Calculated properties

Calculations on Li1 Na2 Ni3 O6 in P-1 with DFT-HSE06 yield a calculated minimum direct band gap of 2.28 eV.